{"compound": "AlSc2Si2", "space_group": "P4/mbm", "method": "r2SCAN meta-GGA", "n(Sc 3d) per atom summed over filled states": 2.0, "occupied Sc 3d band center relative to the Fermi level [eV]": -2.32, "n(Al 3p) per atom summed over filled states": 2.3, "occupied Al 3p band center relative to the Fermi level [eV]": -4.07, "n(Si 3p) per atom summed over filled states": 3.1, "occupied Si 3p band center relative to the Fermi level [eV]": -3.71}
{"compound": "AlScZn3S6", "space_group": "R3m", "method": "rVV10", "lowest optical phonon frequency at Γ (imaginary shown as negative) [cm^-1]": 38.89}
{"compound": "SnPbTi2Zr2", "space_group": "I4mm", "method": "r2SCAN meta-GGA", "lowest optical phonon frequency at Γ (imaginary shown as negative) [cm^-1]": 75.48}
{"compound": "ZnCe2BaS5", "space_group": "I4/mcm", "method": "r2SCAN meta-GGA", "calculated minimum direct band gap [eV]": 0.56}
{"compound": "LiF (100)/LaOF (100) interface, fit 2", "method": "r2SCAN+rVV10 with HSE06 band edges", "valence band offset ΔEv (positive if lower in LaOF) [eV]": -3.12, "conduction band offset ΔEc (positive if lower in LaOF) [eV]": 2.34}
{"compound": "AgCuNa4As2", "space_group": "C2/m", "method": "r2SCAN meta-GGA", "shear modulus G [GPa]": 19.9, "Young's modulus of elasticity [GPa]": 49.9, "Poisson coefficient": 0.25, "density [g cm⁻³]": 3.96, "incompressibility K [GPa]": 32.9, "universal anisotropic index": 1.3}
{"compound": "Y2ZnS4", "space_group": "Pnma", "system": "Al on Zn's site, in the growth that favours it most", "method": "r2SCAN with HSE06 band edges", "defect formation energy with EF halfway between the VBM and CBM [eV]": -0.77}
{"compound": "Sr2Ge2Si", "space_group": "C2/m", "method": "r2SCAN meta-GGA", "Sr 4d contribution to N(EF) in states per eV per Sr atom": 0.23, "Ge 4s contribution to N(EF) in states per eV per Ge atom": 0.027, "Ge 4p contribution to N(EF) in states per eV per Ge atom": 0.27, "Si 3p contribution to N(EF) in states per eV per Si atom": 0.25}
{"compound": "KYTi2O6", "space_group": "C2/c", "method": "r2SCAN shifted to the HSE06 gap", "static index of refraction (electronic only)": 1.86, "electronic contribution to the dielectric constant": 3.45, "refractive index at a wavelength of 589 nm": 1.89, "birefringence Δn at long wavelengths": 0.065, "birefringence Δn at 589 nm": 0.069, "constringence": 35}
{"compound": "RhAlMo2", "space_group": "Cmmm", "method": "HSE06 hybrid DFT", "lowest optical phonon frequency at Γ (imaginary shown as negative) [cm^-1]": 80.59}
{"compound": "MgB2H8", "space_group": "F222", "method": "r2SCAN shifted to the HSE06 gap", "absorption threshold for vertical transitions at α = 1 μm⁻¹ [eV]": 8.14, "calculated excess of the optical onset over the energy gap [eV]": 0.40, "absorption threshold for vertical transitions at α = 10 μm⁻¹ [eV]": 8.46, "absorption coefficient at 589 nm from direct transitions [per μm]": 0.00, "ideal solar cell efficiency for a 0.5 μm thick absorber with direct absorption only [%]": 0.0}
{"compound": "Nb4SiSb2", "space_group": "I4/mcm", "method": "r2SCAN meta-GGA", "EFG tensor eigenvalue Vzz for Sb [×10²¹ V/m²]": 6.57, "quadrupole asymmetry parameter for antimony": 0.29, "abs(CQ) for Sb [MHz]": 86.2, "highest-frequency Sb NQR line [MHz]": 25.4}